We ran PET-OMat-S (machine-learned potential) on L10 MnPd (remark: doubtful: it relaxed to a cell whose proportions differ from the given one's by over 8%) and found that its cell volume (2 atoms) is 30.36 Å³. We ran SevenNet-l3i5 (machine-learned potential) on HfZrO4 (P-4m2) and found that its cell volume is 69.07 Å³ and its number of atoms in the cell is 6. We ran DFT-LDA on zinc-blende GaP and found that its cell volume (8 atoms) is 159.2 Å³ and its volume per atom is 19.90 Å³. We ran MS-PBEl on CaO6PbSrZr (No. 146) and found that its cell volume (hexagonal axes) is 434.4 Å³, its number of formula units Z is 3 and its volume per atom is 14.48 Å³. We ran r²SCAN+rVV10 on Ca2CdS3 (No. 164) and found that its cell volume (Z = 1) is 131.0 Å³. We ran DFT (PBEsol) on Al5NiRu4 (No. 12) and found that its cell volume (Z = 2) is 258.0 Å³. When LaSbScTe (No. 160) is calculated with DFT (PBEsol), the cell volume (hexagonal axes) is 343.2 Å³, the number of formula units Z is 3 and the volume per atom is 28.60 Å³. We ran DFT (r2SCAN) on MgS4Se3Y4 (No. 8) and found that its cell volume is 627.8 Å³, its number of atoms in the cell is 24 and its volume per atom is 26.16 Å³. We ran DFT (r2SCAN) on AlLaO3 (No. 148) and found that its cell volume (hexagonal axes) is 374.1 Å³ and its number of formula units Z is 6. When As10FeRe3 (No. 2) is calculated with DFT (PBE), the cell volume is 514.1 Å³, the number of atoms in the cell is 28 and the volume per atom is 18.36 Å³. When SrNdZnTaO6 (F-43m) is calculated with DFT (PBE) (remark: not the ground state), the cell volume is 520.4 Å³ and the number of atoms in the cell is 40. We ran mBEEF on Mg3O4Zn (No. 6) and found that its cell volume (8 atoms) is 94.92 Å³ and its volume per atom is 11.87 Å³. When CuSb2Te2Tl3 (No. 115) is calculated with DFT (PBEsol), the cell volume (8 atoms) is 269.2 Å³ and the volume per atom is 33.65 Å³. When AlLiO6Sn2 (No. 25) is calculated with rigid-ion Morse (force field), the cell volume (10 atoms) is 119.5 Å³. When NdSi12V4 (No. 204) is calculated with DFT (PBE), the cell volume is 610.6 Å³ and the number of atoms in the cell is 34. We ran r²SCAN+D4 on Ho2Te3 (No. 12) and found that its cell volume is 1371 Å³ and its number of atoms in the cell is 40.